Compound; Space group; Case; Functional; Harmonic heat capacity at 298 K by r2SCAN [J/(mol K)]
LiRh31; Pm-3m, cubic; element: Li; r2SCAN, harmonic, at constant volume; 746
ScSnO2; R-3m, rhombohedral; -; r2SCAN, harmonic, at constant volume; 83.2
TmSbTe; P4/nmm, tetragonal; element: Te; r2SCAN+rVV10, harmonic, at constant volume; 73.2
TiMoSi4; F222; -; r2SCAN, harmonic, at constant volume; 126.6
KNa8V3O3S9; Cmc21, orthorhombic; -; r2SCAN, harmonic, at constant volume; 526
Ti9Si2C8; P-3m1, trigonal; -; r2SCAN, harmonic, at constant volume; 334
CsTaTeO6; P4122, tetragonal; element: Cs; r2SCAN, harmonic, at constant volume; 170.1
AgHg2BSe4; I-4, tetragonal; -; r2SCAN+rVV10, harmonic, at constant volume; 184.0
Hf4N5; I4/m, tetragonal; -; r2SCAN, harmonic, at constant volume; 173.7
MgCrB4; Pbam, orthorhombic; -; r2SCAN, harmonic, at constant volume; 92.4
MgGeP2; I-42d; -; r2SCAN, harmonic, at constant volume; 86.4
Mg2Pb2AsP3; C2; -; r2SCAN+rVV10, harmonic, at constant volume; 181.6
Li2MgNiO4; P2/c, monoclinic; -; r2SCAN, harmonic, at constant volume; 142.4
TiTe4; P4/mcc, tetragonal; -; r2SCAN+rVV10, harmonic, at constant volume; 120.5
Ti10Ge3As3; P-62m, hexagonal; -; r2SCAN, harmonic, at constant volume; 362
SnSiO3; P2/c, monoclinic; -; r2SCAN, harmonic, at constant volume; 87.0